DFT results

Within r2SCAN shifted to the HSE06 gap, PtLa2O4 (Cmce, no. 64) is found to have a n_a(589 nm) of 2.20, an index of refraction for b-polarized light (589 nm) of 2.83 and a refractive index for 589 nm light polarised parallel to the c-axis of 2.83. Within r2SCAN shifted to the HSE06 gap, FrRh(SO4)2 (P-1) is found to have a RI at 589 nm (17° from the c axis) of 1.78, a refractive index at 589 nm in a direction 34° from the b axis of 1.82 and a refractive index at 589 nm in a direction 55° from the a axis of 1.88.